CoReO4 (C2/m) by r2SCAN+U+rVV10 → unit-cell volume (24 atoms) 252.7 Å³
C10H6N12O8 (P21/c) by r2SCAN+rVV10 → unit-cell volume 747.4 Å³, number of formula units Z 2